TaPd [P4/mmm, no. 123]
functional: OFR2
density of states within about 0.2 eV of the Fermi level: 0.749 states/eV per atom
mean Fermi velocity: 5.360 10⁵ m/s

LaNiBi [F-43m, no. 216], +1.2% shear, axes [001] and [110]
functional: r2SCAN
lowest optical phonon at the zone centre (negative if imaginary): 103.7 cm⁻¹

KBaI2Br [Cmcm, no. 63]
functional: r²SCAN+rVV10
hole mass (along c): 1.7 m_e
hole mass (along a): 2.7 m_e
hole mass (along b): 4.1 m_e

KTe2I8 [C2/m, no. 12]
functional: r²SCAN+rVV10
states at the Fermi level: 0.093 per eV per atom

Sr3NiC4 [C2/m]
functional: r2SCAN
absorption of a small sphere in water (400 to 700 nm): 19 μm²/μm³
absorption of a small sphere in water (700 to 1350 nm): 13 μm²/μm³

ZrO2, Cl interstitial migration, tetragonal, -1 charge state
functional: HSE06
remark: The r2SCAN search in the smaller supercell gave a path whose top lies 0.7 eV above this path's highest saddle in that same cell; With this defect the whole of the smaller supercell can distort from the tetragonal structure, and fall in r2SCAN by 1.8 eV; The lowest form's or the saddle's largest moves, in the smaller cell and then in HSE06, add up to over 0.8 Å, so HSE06's value is less sure; r2SCAN's value in the smaller cell, where this and the later corrections are taken, differs from the larger cell's by 0.20 eV; this method missed its lab check
migration barrier (within the (0 0 1) plane): 0.93 eV

SrMgPt2Al [I-4m2]
functional: r2SCAN
nearest neighbours (Mg–Pt): 2.59 Å
nearest neighbours (Pt–Al): 2.59 Å
nearest neighbours (Sr–Pt): 3.29 Å

KPuSn2F8 [P-1, no. 2]
functional: r2SCAN
energy of formation: -3.06 eV per atom